Calculated properties

- BN [Fm-3m]: r2SCAN unit cell volume 42.62 Å³, number of atoms in the cell 8
- AlSbSiSe [P3m1]: r²SCAN+D4 unit cell volume (4 atoms) 109.0 Å³, volume per atom 27.25 Å³
- In₂SeBrCl₃ [Fmm2]: PBEsol unit cell volume 845.9 Å³, number of atoms in the cell 28, volume per atom 30.21 Å³
- SnGe4Si [Imm2]: GFN1-xTB (tight binding) unit cell volume (Z = 2) 302.2 Å³
- NiCrSb [P-62m]: PBEsol cell volume 139.4 Å³, number of formula units Z 3
- SnZnMg₂O₄ [C2/m]: mBEEF cell volume V 186.4 Å³, number of atoms in the cell 16
- double perovskite InAgCs₂Br₆: r2SCAN unit cell volume 1355 Å³, number of atoms in the cell 40
- Ag2SnSeS2 [Cmc21]: HSE06+D3 unit cell volume 590.2 Å³, number of formula units Z 4
- Y₃SiN₂ [Pmmn]: r²SCAN+rVV10 volume of the conventional unit cell (Z = 4) 419.8 Å³
- Ga₂Ge₂O₇ [Fd-3m]: MACE-MPA-0 (machine-learned potential) conventional cell volume 873.5 Å³, number of atoms in the cell 88
- AlGa₂In₂P₅ [Imm2]: MACE-MPA-0+D3(BJ) (machine-learned potential) unit cell volume 448.6 Å³, number of formula units Z 2
- AuPt₃Hf₄ [Pm]: r2SCAN unit cell volume (8 atoms) 151.7 Å³, volume per atom 18.97 Å³
- Al₅Ag [Pmmm]: EAM (force field) unit cell volume 99.95 Å³, number of atoms in the cell 6
- Ga₂Ru₂YB [P4/mmm]: SevenNet-l3i5 (machine-learned potential) volume of the unit cell 95.16 Å³, number of atoms in the cell 6
- Ni₂PtCo₃Fe₂ [Pmm2]: r²SCAN+rVV10 unit cell volume (8 atoms) 92.43 Å³
- TaRbAs₂ [I-42d]: PET-MAD-S 1.6 (machine-learned potential) unit-cell volume (Z = 4) 561.5 Å³